Computed values

L12 Fe₃Ga; revTPSS; magnetic moment 7.01 μB/formula unit
Tl2SrSb4O12 (R-3); r²SCAN+rVV10; total spin moment per formula unit 0.00 μB
orthorhombic Sc₃Ni₄Ge₄ (#71); r²SCAN; net magnetic moment 0.00 μB per formula unit
9R-barium germanate; r²SCAN; magnetic moment 0.00 μB per formula unit